Simulation summary

| crystal | symmetry | method | result |
|---|---|---|---|
| FeCuBaF₇ | No. 9 | r²SCAN+U | largest spin moment within a sphere 4.02 μB; best other order less best altermagnet -2.0 meV per magnetic atom |
| IrRh₆Co | No. 123 | r²SCAN | largest spin moment within a sphere 2.20 μB |